1. In3Al5N6P2 (space group P3m1), neutral Al-on-In antisite (site 2 of 3), 64-atom cell: PBEsol density of states within about 0.4 eV of the Fermi level 0.069 states/eV per atom